Calculated properties

Q: What does PBEsol+SOC give for CuNiCo4 (space group F-43m)?
A: The calculated band-gap energy is 0.00 eV.

Q: What does r2SCAN give for Sc₄MgCo₃ (space group P4/mmm, No. 123)?
A: The D(EF) is 0.33 per eV per atom.

Task: estimate the r2SCAN result for Zr₂Cu₂Zn (space group P4/mbm, No. 127).
Answer: atomic volume 16.9 Å3/atom

Q: What does r2SCAN+rVV10 give for CaHI (space group P4/nmm)?
A: The conduction-band effective mass parallel to the ab plane is 0.58 m₀ and the me* along c is 0.45 m₀.